Formula	Space group	Method	Surface energy [J/m2]
(110)-oriented tin diselenide surface	Pa-3	r²SCAN+rVV10	0.24